Calculations on Ni1 Pd4 in C2/m, monoclinic with LDA (remark: doubtful; another spin order may be lower) yield a total magnetic moment of 1.97 μB/formula unit.

Calculations on As2 Gd1 Ni4 in P4₂/mnm, tetragonal with MS1 (remark: other calculations of this phase find no net moment) yield a total magnetic moment of 7.47 μB/formula unit.

With r2SCAN+U, we obtain for Ni2Fe3F10 in C2/m a total magnetic moment of 8.00 μB/formula unit.

Calculations on rhombohedral Pr₂Ni₇ with r²SCAN (remark: 4f moments left out) yield a total magnetic moment of 1.64 μB/formula unit.